We ran HSE06 on NiIr7 (space group Fm-3m) and found that its net moment is 0.39 μB per atom.